compound & symmetry & method & maximum longitudinal piezoelectric stress coefficient [C/m2] & maximum longitudinal piezoelectric strain coefficient [pC/N] & maximum longitudinal piezoelectric voltage coefficient [mV m/N] & largest shear component of the piezoelectric tensor d$_{ij}$ [pC/N] & piezoelectric d coefficient for hydrostatic loading [pC/N] & maximum electromechanical coupling coefficient k_t² [%] \\
\hline
monoclinic BiTeO$_{4}$ & Cc & DFT-PBEsol & 2.40 & 23.07 & 59.7 & 55.8 & 4.8 & 7.8 \\